Simulation summary

Crystal, Symmetry, Method, Vibrational entropy (50 K) [J/(mol K)], Vibrational entropy (100 K) [J/(mol K)], Vibrational entropy (200 K) [J/(mol K)], Vibrational entropy (298 K) [J/(mol K)], Vibrational entropy (600 K) [J/(mol K)], Vibrational entropy (1000 K) [J/(mol K)]
rhombohedral MnGe(BO3)2, "R-3, rhombohedral", r2SCAN+U, 4, 23, 77, 129, 257, 370